Computed values

In₂HgSrGe (#107)
functional: PET-MAD-S 1.6 (machine-learned potential)
bulk modulus B: 45 GPa

FeTaTe3 (P21/m)
functional: r²SCAN+rVV10
bulk modulus B: 29 GPa

Ga₉Pt₂Ho₃ (#71)
functional: r2SCAN
bulk modulus B: 101 GPa

ZrAs4O12 (Pbcn)
functional: r2SCAN
bulk modulus B: 12 GPa